We ran r2SCAN+rVV10 on tetragonal Cs₃Pu₂Cl₇ (I4/mmm, No. 139) and found that its magnetization is 0.32 T and its degree of spin polarisation at the Fermi energy is 99 %.
When tetragonal YZrSn (P4/nmm, No. 129) is calculated with r2SCAN, the magnetization is 0.021 T and the degree of spin polarisation at the Fermi energy is -20 %.
When tetragonal Y₅IrIn₄ (P4/mmm, No. 123) is calculated with r2SCAN, the magnetization is 0.010 T and the degree of spin polarisation at the Fermi energy is 4 %.
We ran r2SCAN on CaCo4Zn8 (I4/mmm) and found that its magnetization is 0.35 T and its degree of spin polarisation at the Fermi energy is 17 %.
When monoclinic NpPuBr₅ (P2₁/m, No. 11) is calculated with r2SCAN+rVV10, the magnetization is 0.54 T.
When HfNi5Pt6 (Cmmm) is calculated with r2SCAN, the magnetization is 0.36 T and the degree of spin polarisation at the Fermi energy is -62 %.
We ran r2SCAN on tetragonal VMnNi₆ (P4/mmm, No. 123) and found that its magnetization is 0.69 T and its degree of spin polarisation at the Fermi energy is -51 %.
When monoclinic FePt (C2/m, No. 12) is calculated with r2SCAN, the magnetization is 1.46 T and the degree of spin polarisation at the Fermi energy is -59 %. In experiments on FePt (P4/mmm), the saturation magnetisation is 1.382 T (bulk).
When orthorhombic WFe₁₄Ge (Cmmm, No. 65) is calculated with r2SCAN, the magnetization is 2.10 T and the degree of spin polarisation at the Fermi energy is -31 %.
When monoclinic La₄V₅Si₄O₂₂ (C2/m, No. 12) is calculated with r2SCAN, the magnetization is 0.14 T and the degree of spin polarisation at the Fermi energy is 49 %.
We ran r2SCAN+U on monoclinic YbMnF₇ (P2₁, No. 4) and found that its magnetization is 0.20 T.
We ran r2SCAN on Eu2SiS4 (P21) and found that its magnetization is 0.98 T.